Calculated properties

According to vdW-DF-cx, BaHgSe2 [Pmc21] has a volume of the conventional unit cell of 487.5 Å³ and a number of formula units Z of 4.
According to PET-MAD-S 1.6 (machine-learned potential), In2GaAl2N5 [R3m] has a cell volume (hexagonal axes, 30 atoms) of 378.6 Å³.